First-principles data

AgNiSbS$_{3}$ [#19], tin atom occupying an antimony lattice site, in the growth regime where the defect forms most readily / r2SCAN with HSE06 band edges / defect formation energy ΔH$_{D}$,q (q = -1, E$_{F}$ = E$_{V}$): 1.54 eV
wurtzite-kesterite Cu$_{2}$ZnSiS$_{4}$, silicon vacancy, in the growth regime where the defect forms most readily / r2SCAN with HSE06 band edges / defect formation energy ΔH$_{D}$,q (q = +1, E$_{F}$ = E$_{V}$): 3.11 eV / defect formation energy ΔH$_{D}$,q (q = -4, E$_{F}$ = E$_{V}$): 10.67 eV
Lu2Mo3O12 [Pbcn], interstitial Lu, in the growth that favours it most / r2SCAN with HSE06 band edges / defect formation energy ΔH$_{D}$,q (q = +3, E$_{F}$ = E$_{V}$): -7.52 eV / defect formation energy ΔH$_{D}$,q (q = +2, E$_{F}$ = E$_{V}$): -4.18 eV / defect formation energy ΔH$_{D}$,q (q = +1, E$_{F}$ = E$_{V}$): 0.04 eV / defect formation energy ΔH$_{D}$,q (q = 0, E$_{F}$ = E$_{V}$): 4.80 eV
wurtzite CdSe [#186], selenium self-interstitial, in the growth regime where the defect forms most readily / r2SCAN+rVV10 with HSE06 band edges / defect formation energy ΔH$_{D}$,q (q = +2, E$_{F}$ = E$_{V}$): 1.01 eV / defect formation energy ΔH$_{D}$,q (q = +1, E$_{F}$ = E$_{V}$): 1.00 eV / defect formation energy ΔH$_{D}$,q (q = 0, E$_{F}$ = E$_{V}$): 1.45 eV / defect formation energy ΔH$_{D}$,q (q = -1, E$_{F}$ = E$_{V}$): 3.83 eV / defect formation energy ΔH$_{D}$,q (q = -2, E$_{F}$ = E$_{V}$): 5.27 eV